DFT results

| crystal | symmetry | method | result |
|---|---|---|---|
| SrCPH$_6$I$_3$ | #6 | r2SCAN meta-GGA | conduction-band density-of-states effective mass 0.54 m_e; effective density of states in the conduction band at 300 K 9.9e+18 cm⁻³; ΔE to next CB 0.29 eV; m$_h$* 1.6 m_e; m$_h$* (DOS) 2.1 m_e; valence band effective density of states N$_v$ at 300 K 7.5e+19 cm⁻³ |
| FeGaO$_3$ | #1 | r2SCAN+U | conduction-band density-of-states effective mass 12 m_e; effective density of states in the conduction band at 300 K 1e+21 cm⁻³; energy separation to the next conduction band of the same spin 0.01 eV; separation between E$_c$↑ and E$_c$↓ 0.05 eV; m$_h$* 6.7 m_e; m$_h$* (DOS) 3.7 m_e |
| C$_{11}$H$_8$N$_2$ | #9 | r2SCAN+rVV10 | conduction-band density-of-states effective mass 7.1 m_e; effective density of states in the conduction band at 300 K 4.7e+20 cm⁻³; ΔE to next CB 0.00 eV; m$_h$* 6.0 m_e; m$_h$* (DOS) 6.7 m_e; valence band effective density of states N$_v$ at 300 K 4.4e+20 cm⁻³ |
| EuCl3·6H2O | P2/c | r2SCAN+rVV10 | conduction-band density-of-states effective mass 18 m_e; effective density of states in the conduction band at 300 K 1.9e+21 cm⁻³; energy separation to the next conduction band of the same spin 0.00 eV; separation between E$_c$↑ and E$_c$↓ 3.85 eV; m$_h$* 9.6 m_e; m$_h$* (DOS) 9.9 m_e |
| Mg$_2$(BO$_3$)F | #167 | r2SCAN meta-GGA | conduction-band density-of-states effective mass 0.62 m_e; effective density of states in the conduction band at 300 K 1.2e+19 cm⁻³; ΔE to next CB 1.56 eV; m$_h$* 4.6 m_e; m$_h$* (DOS) 14 m_e; valence band effective density of states N$_v$ at 300 K 1.3e+21 cm⁻³ |
| Sr2PbO4-type Cd$_2$SnO$_4$ | - | r2SCAN meta-GGA | conduction-band density-of-states effective mass 0.18 m_e; effective density of states in the conduction band at 300 K 2e+18 cm⁻³; ΔE to next CB 2.94 eV; m$_h$* 2.9 m_e; m$_h$* (DOS) 7.4 m_e; valence band effective density of states N$_v$ at 300 K 5.1e+20 cm⁻³ |
| Ca$_3$MnBr$_8$ | #166 | r2SCAN+U+rVV10 | conduction-band density-of-states effective mass 0.73 m_e; effective density of states in the conduction band at 300 K 1.6e+19 cm⁻³; energy separation to the next conduction band of the same spin 0.12 eV; m$_h$* 2.0 m_e; m$_h$* (DOS) 2.8 m_e; valence band effective density of states N$_v$ at 300 K 1.2e+20 cm⁻³ |
| NaTlCaCl6 | P-31c | r2SCAN+rVV10 | conduction-band density-of-states effective mass 1.3 m_e; effective density of states in the conduction band at 300 K 3.6e+19 cm⁻³; ΔE to next CB 0.09 eV; m$_h$* 5.3 m_e; m$_h$* (DOS) 9.7 m_e; valence band effective density of states N$_v$ at 300 K 7.6e+20 cm⁻³ |
| K$_2$AuBr$_7$ | #139 | r2SCAN+rVV10 | conduction-band density-of-states effective mass 1.3 m_e; effective density of states in the conduction band at 300 K 3.9e+19 cm⁻³; ΔE to next CB 0.68 eV; m$_h$* 0.40 m_e; m$_h$* (DOS) 3.4 m_e; valence band effective density of states N$_v$ at 300 K 1.6e+20 cm⁻³ |
| Cs$_2$CePr$_2$Se$_6$ | #12 | r2SCAN+rVV10 | conduction-band density-of-states effective mass 31 m_e; effective density of states in the conduction band at 300 K 4.3e+21 cm⁻³; ΔE to next CB 0.15 eV; m$_h$* 1.7 m_e; m$_h$* (DOS) 4.1 m_e; valence band effective density of states N$_v$ at 300 K 2.1e+20 cm⁻³ |
| K$_2$PrNpO$_6$ | #225 | r2SCAN meta-GGA | conduction-band density-of-states effective mass 49 m_e; effective density of states in the conduction band at 300 K 8.7e+21 cm⁻³; ΔE to next CB 0.81 eV; m$_h$* 2.1 m_e; m$_h$* (DOS) 25 m_e; valence band effective density of states N$_v$ at 300 K 3.2e+21 cm⁻³ |
| Ba$_2$CaSeO$_6$ | #225 | r2SCAN meta-GGA | conduction-band density-of-states effective mass 0.55 m_e; effective density of states in the conduction band at 300 K 1e+19 cm⁻³; ΔE to next CB 2.31 eV; m$_h$* 2.6 m_e; m$_h$* (DOS) 8.2 m_e; valence band effective density of states N$_v$ at 300 K 5.9e+20 cm⁻³ |
| CuGa$_2$Cl$_8$ | #14 | r2SCAN+rVV10 | conduction-band density-of-states effective mass 18 m_e; effective density of states in the conduction band at 300 K 1.9e+21 cm⁻³; energy separation to the next conduction band of the same spin 0.00 eV; separation between E$_c$↑ and E$_c$↓ 3.26 eV; m$_h$* 12 m_e; in-plane hole mass 8.8 m_e |
| C$_{12}$H$_{16}$N$_6$O$_2$ | #15 | r2SCAN+rVV10 | conduction-band density-of-states effective mass 7.4 m_e; effective density of states in the conduction band at 300 K 5.1e+20 cm⁻³; ΔE to next CB 0.04 eV; m$_h$* 4.7 m_e; m$_h$* (DOS) 7.4 m_e; valence band effective density of states N$_v$ at 300 K 5e+20 cm⁻³ |
| C$_7$H$_5$F$_2$NO | #4 | r2SCAN+rVV10 | conduction-band density-of-states effective mass 4.8 m_e; effective density of states in the conduction band at 300 K 2.6e+20 cm⁻³; ΔE to next CB 0.00 eV; m$_h$* 3.5 m_e; m$_h$* (DOS) 4.7 m_e; valence band effective density of states N$_v$ at 300 K 2.5e+20 cm⁻³ |
| orthorhombic ZnSiN$_2$ | #33 | r2SCAN meta-GGA | conduction-band density-of-states effective mass 0.34 m_e; effective density of states in the conduction band at 300 K 5.1e+18 cm⁻³; ΔE to next CB 2.01 eV; m$_h$* 1.4 m_e; m$_h$* (DOS) 4.1 m_e; valence band effective density of states N$_v$ at 300 K 2.1e+20 cm⁻³ |